Simulation summary

formula	space group	method	volume of the conventional unit cell (hexagonal axes, 30 atoms) [Å³]	volume per atom [Å³]
Mg2 Pb3 S3 Se2	R-3m, no. 166	DFT-PBEsol	704.6	23.49